DFT results

When Mg on Cu's site in Cu2ZnSiTe3S (space group Cm) is calculated with DFT-HSE06, the charge-state transition level (+/0) referenced to the VBM is 1.08 eV and the donor ionization energy (+/0) is 0.02 eV.

When Ga2MgS4 (space group #166) is calculated with ensemble Monte Carlo (on r2SCAN's valleys corrected by HSE06), the average electron velocity over the first 50 nm at 100 kV/cm is 1.81 10⁷ cm/s and the v_drift (electrons, F = 100 kV/cm) is 1.70 10⁷ cm/s.

We ran DFT-r2SCAN on Ba2GePd6Pt (space group #12) and found that its 4s orbital population per Ge atom (occupied states) is 1.5, its centroid of the occupied Ge 4s PDOS (E_F = 0) is -9.06 eV, its 4p orbital population per Ge atom (occupied states) is 2.7 and its centroid of the occupied Ge 4p PDOS (E_F = 0) is -3.38 eV.

When Zn3(HPO4)(SeO3)2·H2O (space group #2) is calculated with DFT-r2SCAN, the shortest H–O distance is 0.97 Å, the shortest P–O distance is 1.53 Å, the shortest Se–O distance is 1.70 Å and the shortest Zn–O distance is 1.98 Å.

When Ag2Ca3Zn9 (space group #71) is calculated with DFT-r2SCAN, the CIE L* is 88, the a* is 1, the colour coordinate b* is 5 and the metric chroma C*_ab is 5.

We ran DFT-r2SCAN on HfRe2 (space group #194) and found that its distance between nearest rhenium atoms is 2.54 Å and its shortest Hf–Re distance is 3.05 Å.

We ran r2SCAN+rVV10 on Ba2CaGa2P4 (space group C2/m) (at 600 K) and found that its cubic anharmonicity of the forces at classical thermal amplitudes as a percentage of the harmonic term is 28, its percent 4-phonon contribution to τ⁻¹ of heat-carrying phonons is 11 and its percentage of lattice thermal conductivity from wave-like tunnelling is 11.

When C11H8F7N2O3PS (space group Pc) is calculated with r2SCAN+rVV10 shifted to the HSE06 gap, the long-wavelength refractive index is 1.67, the optical permittivity ε_opt is 2.80, the refractive index at 589 nm is 1.71, the long-wavelength Δn is 0.222, the birefringence (λ = 589 nm) is 0.250 and the Abbe number (ν_d) is 25.

We ran r2SCAN+rVV10 on Ca2(O2)F2 (space group C2/m) and found that its volumetric mass density is 3.22 g/cm3, its decomposition energy ΔE_d (compound minus competing phases) is 7 meV atom⁻¹ and its energy of cohesion is 5.23 eV per atom.

When AlPd4Pt4 (space group #139) is calculated with DFT-r2SCAN, the G-modulus is 61.6 GPa, the modulus of elasticity is 169 GPa, the Poisson ratio (ν) is 0.37, the volumetric mass density is 15.3 g/cm3, the modulus of hydrostatic compression is 220 GPa and the universal elastic anisotropy (A_U) is 0.95.

When the Ni interstitial (Ni_i) in CdCu2SSe3Sn (space group #8) is calculated with r2SCAN, against HSE06's band edges, the donor ionisation energy (E_C − E_D) is 0.18 eV and the distance of the deepest charge transition level from the closer band edge is 0.18 eV.

We ran r2SCAN+rVV10 with independent particles and HSE06's gap on BaCuK3Pr4S8Se (space group #25) and found that its difference in optical absorption threshold between polarizations is 1.49 eV, its ε_∞ (IPA) is 4.90, its photovoltaic efficiency limit for an absorber thickness of 500 nm is 9.4 % and its α at λ = 589 nm is 2.33 per μm.

We ran r2SCAN+rVV10 with HSE06 band edges on F on the Te site (FTe) in Rb2Te3 (space group #62) (4c position, (x, y, z) = (0.24, 0.25, 0.78)) and found that its emission bandwidth at room temperature for electron capture by a center of charge 0 is 0.32 eV.

When MgFe3Al9 (space group C2/m) is calculated with DFT-r2SCAN, the ρλ along the worst axis is 24.0 ×10⁻¹⁶ Ω m² and the transport spin polarisation is 53 %.

When C8H16N2O4 (space group P21/c) is calculated with r2SCAN+rVV10 shifted to the HSE06 gap, the optical absorption edge at 1 μm⁻¹ (direct transitions only) is 6.37 eV, the calculated offset of the absorption onset above the band gap is 0.01 eV, the optical absorption edge at 10 μm⁻¹ (direct transitions only) is 6.41 eV, the direct-transition absorption coefficient α(589 nm) is 0.00 per μm and the ideal solar conversion efficiency of a 0.5 micron thick PV cell without phonon-assisted absorption is 0.0 %.

We ran DFT-r2SCAN on Ru2Sc3Zr (space group #123) and found that its G-modulus is 47.0 GPa, its modulus of elasticity is 123 GPa, its Poisson ratio (ν) is 0.30, its volumetric mass density is 6.27 g/cm3, its modulus of hydrostatic compression is 102 GPa and its universal elastic anisotropy (A_U) is 0.35.